DFT results

- Sr2ZrTaO6 (I4/m): r2SCAN cell volume 270.1 Å³, number of atoms in the cell 20, volume per atom 13.51 Å³
- La$_{2}$H$_{2}$TeS (P$\bar{3}$m1): r2SCAN conventional cell volume (6 atoms) 123.0 Å³
- Sc2AuGa3 (P3m1): OFR2 unit-cell volume 107.5 Å³, number of formula units Z 1
- CaBAs (C2/m): PBEsol cell volume 246.5 Å³, number of formula units Z 4, volume per atom 20.55 Å³
- La$_{3}$LuSe$_{6}$ (Pnnm): r²SCAN+rVV10 cell volume V 1080 Å³, number of atoms in the cell 40, volume per atom 27.01 Å³
- iron monogermanide (Cmcm): r2SCAN volume of the unit cell 119.9 Å³, number of atoms in the cell 8, volume per atom 14.99 Å³
- CsCdBr3 (P63/mmc): PET-MAD-S 1.6+D3(BJ) (machine-learned potential) cell volume (Z = 2) 338.5 Å³
- CdHgSbF (P-6m2): PBE+D3 conventional cell volume 109.6 Å³, number of formula units Z 1
- WGa$_{9}$ (Cmme): r2SCAN unit-cell volume (120 atoms) 2424 Å³
- Sr$_{5}$Cr$_{2}$O$_{7}$ (Immm): r2SCAN unit cell volume (Z = 2) 424.2 Å³
- Mo4Cr3WMn4In4 (P-43m): PBEsol unit-cell volume (16 atoms) 232.5 Å³
- La$_{3}$NTe$_{3}$ (Pnma): HSE06 cell volume (28 atoms) 884.0 Å³